Simulation summary

## ZnHf3N (C2/m, #12)
r2SCAN results
ε′(633 nm): 5.9
imaginary part of the dielectric function at 633 nm: 21